Computed values

calcite-type GaBO3 (space group R-3c) / PBE / conventional cell volume (hexagonal axes, 30 atoms) 267.3 Å³ / volume per atom 8.910 Å³
RbW₃ (space group Fm3̄m) / PBEsol / conventional cell volume 284.4 Å³ / number of formula units Z 4
HfPd3Ga2 (space group P-3m1) / r²SCAN / conventional cell volume 188.5 Å³ / number of atoms in the cell 12 / volume per atom 15.71 Å³
ReRh (space group Pbcm) / r²SCAN / conventional cell volume 112.6 Å³ / number of formula units Z 4
Ho₃CrB₇ (space group Cmcm) / PBE / conventional cell volume 502.5 Å³ / number of atoms in the cell 44 / volume per atom 11.42 Å³
CuRh (space group P4/mmm) / PBEsol / conventional cell volume 25.22 Å³ / number of atoms in the cell 2 / volume per atom 12.61 Å³
AgCuCdSiSe₄ (space group I4̄) / PET-OMat-S (machine-learned potential) / conventional cell volume 394.6 Å³ / number of atoms in the cell 16
GaAs (space group Cmc2₁) / PET-OMAD-S (machine-learned potential) / conventional cell volume (8 atoms) 181.7 Å³
K2Mn(SO4)2·2H2O (space group P-1) / PBEsol / conventional cell volume 449.5 Å³ / number of atoms in the cell 38 / volume per atom 11.83 Å³
Mn₂Co₄AlSn (space group R3̄m) / optPBE-vdW / conventional cell volume (hexagonal axes, 24 atoms) 301.6 Å³
CF₄ (space group Cmc2₁) / rev-vdW-DF2 / conventional cell volume (20 atoms) 271.8 Å³
TiPd₁₂Al₃ (space group P4/mmm) / r²SCAN / conventional cell volume (Z = 1) 233.1 Å³
δ-NbN / PBEsol / conventional cell volume (Z = 4) 83.52 Å³
TiP₃N₆ (space group P1) / r²SCAN+rVV10 / conventional cell volume (Z = 8) 872.0 Å³
NiCd (space group Cmcm) / r²SCAN / conventional cell volume (8 atoms) 119.8 Å³
Fe₂IrSi (space group R3̄m) / r²SCAN / conventional cell volume (hexagonal axes, 24 atoms) 292.1 Å³